Simulation summary

VO₂F (P1, triclinic) was studied in r2SCAN, where its electron density of states mass equals 14 m_e, its effective density of conduction states at 300 K equals 1.3e+21 per cm³, its distance to the next conduction band equals 0.21 eV, its hole mass equals 5.1 m_e, its hole density of states mass equals 11 m_e and its effective density of valence states at 300 K equals 8.5e+20 per cm³.